[r2SCAN+rVV10] La6OsI10 (space group P-1, #2): energy separation to the next conduction band = 0.25 eV